First-principles data

Hg1 Mg2 S3 [Fdd2], at 300 K | r2SCAN | ω at 50% κ_ph accumulation (100 nm grains): 92 cm^-1 | ω at 90% κ_ph accumulation (100 nm grains): 169 cm^-1